Calculated properties

At the r2SCAN level, an Au substitutional on vanadium (Au(V)) in NbVO5 (niobium vanadium oxide) (Pnma) (1 in every 4 substituted) shows a mean distance from the doped site to its 4 nearest neighbours of 1.918 Å and a change in volume per atom of -2.439 %.